1. Ba2ScO3F (I4mm), N on O's site, site 2a at 0 0 0.48: DD-RSH-CAM transition level above valence band (+1/0) 2.54 eV, transition level below conduction band (+1/0) 3.96 eV, transition level above valence band (0/-1) 3.64 eV, transition level below conduction band (0/-1) 2.86 eV
2. anti-Ruddlesden–Popper Ca4Bi2O, Te-on-Bi substitution (Te_{Bi}): HSE06 hybrid DFT transition level above valence band (+1/0) 1.43 eV, transition level below conduction band (+1/0) 0.00 eV
3. RhSbAs (P21/c), Sn on As's site: HSE06 hybrid DFT transition level above valence band (0/-1) 0.00 eV, transition level below conduction band (0/-1) 0.59 eV
4. amorphous SrTiO3, Ge on Ti's site, mean over sites: r2SCAN meta-GGA (remark: the same calculation in HSE06 failed its lab check; a learned potential made the glass) transition level above valence band (+1/0) 0.21 eV, transition level above valence band (0/-1) 3.45 eV, transition level above valence band (-1/-2) 2.88 eV, transition level above valence band (0/-2) 3.17 eV
5. Ba4Bi2O (I4mm), Bi vacancy (V_{Bi}), 2a (0, 0, 0.53): r²SCAN+rVV10 with HSE06 band edges transition level above valence band (+2/+1) 0.62 eV, transition level below conduction band (+2/+1) 0.45 eV, transition level below conduction band (+1/0) 0.01 eV
6. PrInO3 perovskite, Mg-on-In substitution (Mg_{In}): r²SCAN with HSE06 band edges (remark: 4f levels left out) transition level above valence band (0/-1) 0.62 eV, transition level below conduction band (0/-1) 3.59 eV
7. Mg3As2 (Ia-3), Al on Mg's site: HSE06 hybrid DFT transition level above valence band (+1/0) 2.02 eV, transition level below conduction band (+1/0) 0.03 eV
8. struvite (NH4MgPO4·6H2O), Tm-on-Mg substitution (Tm_{Mg}): r²SCAN+rVV10 with HSE06 band edges (remark: 4f levels left out) transition level above valence band (+1/-1) 4.94 eV, transition level below conduction band (+1/-1) 1.78 eV
9. Mg6Se5S (C2/m), F-on-S substitution (F_{S}): r²SCAN with HSE06 band edges transition level above valence band (+1/0) 2.76 eV, transition level below conduction band (+1/0) 0.01 eV
10. alpha-GeTe (R3m), interstitial Mg: HSE06 hybrid DFT (remark: further charges may be stable) transition level above valence band (+2/+1) 0.73 eV, transition level below conduction band (+2/+1) 0.00 eV, transition level above valence band (+1/0) 0.73 eV, transition level below conduction band (+1/0) 0.00 eV
11. BaZn2(PO4)2 (P2_1/c), Zn vacancy (V_{Zn}), site multiplicity 4, Wyckoff letter e, coordinates 0.43 0.07 0.71: r²SCAN with HSE06 band edges transition level above valence band (-1/-2) 2.83 eV, transition level below conduction band (-1/-2) 3.28 eV
12. ZnBe2S3 (Fdd2), native Be interstitial (Be_{i}): r²SCAN with HSE06 band edges transition level above valence band (+2/+1) 3.23 eV, transition level below conduction band (+2/+1) 0.87 eV, transition level above valence band (+1/0) 3.44 eV, transition level below conduction band (+1/0) 0.66 eV, transition level above valence band (0/-1) 3.57 eV, transition level below conduction band (0/-1) 0.53 eV
13. Be2SeS (I-42d), H interstitial (H_{i}): r²SCAN with HSE06 band edges transition level above valence band (+1/-1) 1.90 eV, transition level below conduction band (+1/-1) 1.80 eV
14. YBiO4 (P2/c), Cr-on-Bi substitution (Cr_{Bi}): r²SCAN with HSE06 band edges (remark: further charges may be stable) transition level above valence band (+1/0) 2.10 eV, transition level below conduction band (+1/0) 0.06 eV
15. scheelite-type SrMoO4, Cl-on-O substitution (Cl_{O}): r²SCAN with HSE06 band edges transition level above valence band (+1/0) 3.43 eV, transition level below conduction band (+1/0) 1.81 eV
16. sinoite (Si2ON2), Ta interstitial (Ta_{i}): HSE06 hybrid DFT transition level above valence band (-2/-3) 5.61 eV, transition level below conduction band (-2/-3) 0.98 eV
17. Nb2PS10 (P21212), S vacancy, site 4c at 0.17 0.11 0.6: HSE06 hybrid DFT (remark: From another starting structure this defect rearranged the whole cell, so a lower form exists, its energies are upper limits, and its levels may be wrong) transition level above valence band (+1/0) 0.02 eV, transition level below conduction band (+1/0) 2.34 eV, transition level above valence band (0/-1) 2.24 eV, transition level below conduction band (0/-1) 0.12 eV
18. Pb4Zr3TiO12 (P1), Al-on-Zr substitution (Al_{Zr}), 1a (0.14, 0.69, 0.37): HSE06 hybrid DFT transition level above valence band (+3/+1) 0.47 eV, transition level below conduction band (+3/+1) 3.50 eV, transition level above valence band (+1/-1) 0.53 eV, transition level below conduction band (+1/-1) 3.45 eV
19. Ta2PdS6 (C2/m), native S interstitial (S_{i}): r²SCAN+rVV10 with HSE06 band edges (remark: further charges may be stable) transition level above valence band (+2/0) 0.16 eV, transition level below conduction band (+2/0) 0.15 eV
20. sulvanite Cu3NbS4 (P-43m), interstitial Nb: r²SCAN with HSE06 band edges transition level above valence band (0/-1) 2.39 eV, transition level below conduction band (0/-1) 0.24 eV
21. Li2SrGeS4 (I-42m), Sb-on-Ge substitution (Sb_{Ge}): HSE06 hybrid DFT transition level above valence band (+1/0) 2.28 eV, transition level below conduction band (+1/0) 0.97 eV, transition level above valence band (0/-1) 2.58 eV, transition level below conduction band (0/-1) 0.66 eV
22. MgGa2SiN4 (I-42m), N vacancy: r²SCAN with HSE06 band edges transition level above valence band (0/-1) 3.79 eV, transition level below conduction band (0/-1) 0.40 eV
23. monoclinic ZrO2 (P21/c), N on O's site next to a vacancy of O: r2SCAN meta-GGA (remark: at or just beyond a band edge in HSE06) transition level above valence band (-1/-2) 4.38 eV
24. chalcopyrite CdSnAs2, Cd vacancy (V_{Cd}): r²SCAN+rVV10 with HSE06 band edges transition level above valence band (0/-1) 0.02 eV, transition level below conduction band (0/-1) 0.25 eV, transition level above valence band (-1/-2) 0.08 eV, transition level below conduction band (-1/-2) 0.19 eV
25. In4As3P (Pmm2), Sn on In's site, site 1a at 0 0 0: HSE06 hybrid DFT transition level above valence band (+1/0) 0.64 eV, transition level below conduction band (+1/0) 0.00 eV
26. AgCuCdSiS4 (I-4), Ho on Cd's site: HSE06 hybrid DFT (remark: 4f levels left out) transition level above valence band (+1/0) 2.08 eV, transition level below conduction band (+1/0) 0.03 eV
27. Rb4Mg3H10 (Cmce), native Mg interstitial (Mg_{i}): r²SCAN with HSE06 band edges (remark: further charges may be stable) transition level above valence band (+2/+1) 3.00 eV, transition level below conduction band (+2/+1) 1.46 eV, transition level above valence band (+1/0) 3.04 eV, transition level below conduction band (+1/0) 1.43 eV
28. Cu6Zn3Sn3Se4S8 (Cm), Zn vacancy (V_{Zn}), 2a (0.51, 0, 0.51): r²SCAN with HSE06 band edges (remark: further charges may be stable) transition level above valence band (-1/-2) 0.26 eV, transition level below conduction band (-1/-2) 0.67 eV
29. Sc2TeS2 (Immm), F-on-S substitution (F_{S}): r²SCAN+rVV10 with HSE06 band edges (remark: further charges may be stable) transition level above valence band (+1/0) 1.50 eV, transition level below conduction band (+1/0) 0.03 eV
30. Ca3SbBO3 (P63/mmc), Te on Sb's site: r²SCAN with HSE06 band edges transition level above valence band (+1/0) 2.62 eV
31. TiO glass (atomic ratio Ti:O = 33.3:66.7), N interstitial (N_{i}), mean value for the sites sampled: HSE06 hybrid DFT (remark: this method failed its lab check; a learned potential made the glass) transition level above valence band (+1/0) 2.35 eV, transition level below conduction band (+1/0) 1.90 eV, transition level above valence band (0/-1) 2.92 eV, transition level below conduction band (0/-1) 1.32 eV, transition level above valence band (-1/-2) 3.77 eV, transition level below conduction band (-1/-2) 0.47 eV
32. Ag2MgSiSe3S (Cm), Se vacancy (V_{Se}), 2a (0.66, 0, 0.25): HSE06 hybrid DFT transition level above valence band (+2/0) 0.52 eV, transition level below conduction band (+2/0) 1.38 eV, transition level above valence band (0/-1) 1.58 eV, transition level below conduction band (0/-1) 0.32 eV